{"formula": "CaTi2O5", "sg": "Pmmn", "case": "Na on Ca's site", "xc": "r2SCAN, against HSE06's band edges", "acceptor CTL w.r.t. VBM [eV]": 1.14, "ionization energy of the deepest defect level, measured from the nearer band edge [eV]": 1.14}
{"formula": "monoclinic iridium silicide (Ir3Si5)", "sg": "P21/c", "case": "Ga incorporated on the Si sublattice", "xc": "a hydrogen-like model (on r2SCAN's band mass)", "remark": "a hydrogen-like estimate", "acceptor CTL w.r.t. VBM [eV]": 0.01, "ionization energy of the deepest defect level, measured from the nearer band edge [eV]": 0.01}
{"formula": "tetragonal indium aluminum antimonide (In2AlSb3)", "sg": "I-4m2", "case": "O interstitial", "xc": "r2SCAN+rVV10, against HSE06's band edges", "acceptor CTL w.r.t. VBM [eV]": 0.53, "ionization energy of the deepest defect level, measured from the nearer band edge [eV]": 0.41}
{"formula": "monoclinic K8Zn11GeS16", "sg": "C2", "case": "Li incorporated on the Zn sublattice", "xc": "r2SCAN, against HSE06's band edges", "acceptor CTL w.r.t. VBM [eV]": 1.12, "ionization energy of the deepest defect level, measured from the nearer band edge [eV]": 1.12}
{"formula": "tetragonal ordered ZnTe0.5Se0.5", "sg": "P-4m2", "case": "Li incorporated on the Zn sublattice", "xc": "a hydrogen-like model (on r2SCAN+rVV10's band mass)", "remark": "a hydrogen-like estimate", "acceptor CTL w.r.t. VBM [eV]": 0.07, "ionization energy of the deepest defect level, measured from the nearer band edge [eV]": 0.07}
{"formula": "monoclinic CdSnSbP", "sg": "Cc", "case": "In incorporated on the Sn sublattice", "xc": "a hydrogen-like model (on r2SCAN+rVV10's band mass)", "remark": "a hydrogen-like estimate", "acceptor CTL w.r.t. VBM [eV]": 0.02, "ionization energy of the deepest defect level, measured from the nearer band edge [eV]": 0.02}
{"formula": "tetragonal ordered Mg0.25Cd0.25Zn0.5Se", "sg": "I-42m", "case": "P interstitial", "xc": "r2SCAN+rVV10, against HSE06's band edges", "acceptor CTL w.r.t. VBM [eV]": 1.77}
{"formula": "orthorhombic ZnSnN2", "sg": "Pna21", "case": "Li incorporated on the Zn sublattice", "xc": "a hydrogen-like model (on r2SCAN's band mass)", "remark": "a hydrogen-like estimate", "acceptor CTL w.r.t. VBM [eV]": 0.05, "ionization energy of the deepest defect level, measured from the nearer band edge [eV]": 0.05}